DFT results

Q: What does r2SCAN meta-GGA give for Ta2Mo2CoIrRh2 (Pmmm) (2 + 2 superlattice)?
A: The calculated density is 14.29 g cm⁻³, the mean NN distance is 2.723 Å, the a is 3.890 Å, the b is 3.935 Å, the c is 15.34 Å and the mean interatomic distance between iridium and its 12 nearest neighbouring atoms is 2.767 Å.